Calculated properties

When S2 Tl1 Y1 [R3̄m] is calculated with r²SCAN+rVV10, the net magnetic moment per formula unit is 0.00 μB.